At the r2SCAN meta-GGA level, Ca_Ti in L12 TiCo₃ [Pm3̄m, cubic] (1 of 8 replaced) (remark: doubtful) shows a density of states N(E) averaged over approximately EF ± 0.4 eV of 0.737 states/eV per atom, an electron spin polarization in an energy window around EF of -87.72 %, a total spin magnetic moment of the cell of 24.02 Bohr magnetons and a highest spin moment of any atom of 1.391 Bohr magnetons.
At the r2SCAN meta-GGA level, Sr_Y in orthorhombic Y₂MnGa₈ [Cmmm, orthorhombic] (1 of 6 replaced) shows a density of states N(E) averaged over approximately EF ± 0.4 eV of 0.399 states/eV per atom, an electron spin polarization in an energy window around EF of -18.07 %, a total spin magnetic moment of the cell of 8.158 Bohr magnetons and a highest spin moment of any atom of 3.193 Bohr magnetons.
According to GGA-PBEsol, TaNbW2C3 [R3m] has a density of states N(E) averaged over approximately EF ± 0.4 eV of 0.439 states/eV per atom.
At the DFT-LDA level, TiW2Mn [P4/nmm] shows a density of states N(E) averaged over approximately EF ± 0.4 eV of 0.612 states/eV per atom.